Simulation summary

compound; space group; functional; remark; result
Pd5PtCu2; I4/mmm; PET-OMat-S (machine-learned potential); -; cell volume (Z = 2) 231.5 Å³
Mn2Ga2Ge; P-3m1; HSE06; doubtful; unit cell volume (Z = 1) 89.71 Å³
Ta2AlB; P63/mmc; r²SCAN; -; volume of the unit cell (8 atoms) 120.2 Å³
Ga3AlSb4; P-43m, no. 215; PET-OMat-S (machine-learned potential); -; "unit cell volume (8 atoms) 240.7 Å³; volume per atom 30.08 Å³"